Simulation summary

compound, functional, remark, clamped-ion inverse interface capacitance [m²/F], additional equivalent oxide thickness (EOT) with clamped ions [Å]
film of magnesium hydroxide (0001) on iron (110), r2SCAN+rVV10, an idealized interface; this method failed its lab check, 0.9, 0.3
film of lanthanum oxyorthosilicate (010) on palladium (111), r2SCAN+rVV10, an idealized interface; this method failed its lab check, 0.9, 0.3
film of rhombohedral gallium oxide (0001) on tungsten carbide (11-20), r2SCAN+rVV10, an idealized interface; this method failed its lab check, 0.1, 0.0
film of barium fluoride (111) on niobium (110), r2SCAN+rVV10, an idealized interface; this method failed its lab check, -3.4, -1.2